Calculated properties

With r²SCAN, we obtain for Ba2PdAl7 [P-4m2] a nearest neighbours (Al–Al) of 2.62 Å, a nearest neighbours (Pd–Al) of 2.62 Å and a nearest neighbours (Ba–Al) of 3.46 Å. Calculations on orthorhombic LaYPd2 [Amm2, no. 38] with r²SCAN yield a nearest neighbours (La–Pd) of 2.95 Å, a nearest neighbours (Pd–Pd) of 2.97 Å and a nearest neighbours (Y–Pd) of 3.03 Å. Calculations on monoclinic GaSn5Te6 [C2/m, no. 12] with r2SCAN+rVV10 yield a nearest neighbours (Ga–Te) of 3.07 Å and a nearest neighbours (Sn–Te) of 3.12 Å. With r²SCAN, we obtain for orthorhombic YSc2Ag2 [Cmcm, no. 63] a nearest neighbours (Sc–Ag) of 2.89 Å and a nearest neighbours (Y–Ag) of 3.06 Å. Calculations on SrCa2V2O8 [R-3] with r²SCAN yield a nearest neighbours (V–O) of 1.68 Å, a nearest neighbours (Ca–O) of 2.37 Å and a nearest neighbours (Sr–O) of 2.60 Å. With r²SCAN, we obtain for orthorhombic ScAu2Al4 [Pnma, no. 62] a nearest neighbours (Au–Al) of 2.56 Å and a nearest neighbours (Sc–Al) of 2.94 Å. With r²SCAN, we obtain for monoclinic Rb3AcF7 [Cm, no. 8] a nearest neighbours (Ac–F) of 2.41 Å and a nearest neighbours (Rb–F) of 2.75 Å. With r2SCAN+rVV10, we obtain for KLiGeCl4 [P21/m] a nearest neighbours (Li–Cl) of 2.25 Å, a nearest neighbours (Ge–Cl) of 2.32 Å and a nearest neighbours (K–Cl) of 3.21 Å. With r²SCAN, we obtain for tetragonal Pu2Ti2O5S2 [I4/mmm, no. 139] a nearest neighbours (Ti–O) of 1.80 Å, a nearest neighbours (Pu–O) of 2.46 Å and a nearest neighbours (Pu–S) of 2.86 Å. Calculations on monoclinic Sr3Pa2MgP6 [C2/m, no. 12] with r2SCAN+rVV10 yield a nearest neighbours (Pa–P) of 2.76 Å, a nearest neighbours (Mg–P) of 2.85 Å and a nearest neighbours (Sr–P) of 3.03 Å. With r²SCAN, we obtain for tetragonal SrMg2Ge2 [I4/mmm, no. 139] a nearest neighbours (Ge–Ge) of 2.59 Å, a nearest neighbours (Mg–Ge) of 2.75 Å and a nearest neighbours (Sr–Ge) of 3.45 Å. Calculations on monoclinic C6H8Cl2CuN2 [C2/m, no. 12] with r2SCAN+rVV10 yield a nearest neighbours (H–C) of 1.08 Å, a nearest neighbours (N–C) of 1.33 Å, a nearest neighbours (N–Cu) of 2.05 Å and a nearest neighbours (Cu–Cl) of 2.25 Å. With r²SCAN, we obtain for cubic ZrFeCo4 [F-43m, no. 216] a nearest neighbours (Co–Co) of 2.38 Å, a nearest neighbours (Fe–Co) of 2.79 Å and a nearest neighbours (Zr–Co) of 2.79 Å. Calculations on monoclinic RbTlGeS3 [C2/m, no. 12] with r2SCAN+rVV10 yield a nearest neighbours (Ge–S) of 2.16 Å, a nearest neighbours (Tl–S) of 2.96 Å and a nearest neighbours (Rb–S) of 3.34 Å. With r2SCAN+rVV10, we obtain for monoclinic PrYNBr3 [C2/m, no. 12] a nearest neighbours (Y–N) of 2.22 Å, a nearest neighbours (Pr–N) of 2.42 Å, a nearest neighbours (Y–Br) of 2.91 Å and a nearest neighbours (Pr–Br) of 3.01 Å. With r2SCAN+rVV10, we obtain for monoclinic C5H5CuIN3O2 [P2_1/c, no. 14] a nearest neighbours (N–H) of 1.01 Å, a nearest neighbours (C–H) of 1.08 Å, a nearest neighbours (O–N) of 1.23 Å, a nearest neighbours (C–N) of 1.33 Å, a nearest neighbours (C–C) of 1.36 Å and a nearest neighbours (Cu–N) of 2.04 Å.